Calculated properties

At the r²SCAN+D3(BJ) level, gallium(I) chloride (GaCl) (C2/m, #12) shows a computed band gap of 0.8 eV.
According to HSE06, BrN3Pr6S4 (Pnma, #62) (remark: 4f levels left out) has a computed band gap of 2.1 eV.